Simulation summary

Compound  Symmetry  Functional  Result
Hf3VAl2C2  P3m1  HSE06 hybrid DFT  mean atomic volume 15.3 Å^3/atom
Fe2CoB2  P4/mbm, #127  G0W0@PBEsol  G0W0/PBEsol hot-electron lifetime at 2 eV 2.6 fs; hot-electron inelastic scattering length at 2 eV by G0W0 starting from PBEsol 1.1 nm; hot-electron inelastic scattering length at 5 eV by G0W0 starting from PBEsol 0.7 nm; hole lifetime at 2 eV (G0W0 on PBEsol) 2.7 fs; inelastic mean free path λh for holes at 2 eV from one-shot GW with a PBEsol starting point 0.5 nm; ratio of majority-spin to minority-spin electron inelastic mean free paths at 2 eV (G0W0 on PBEsol) 5.7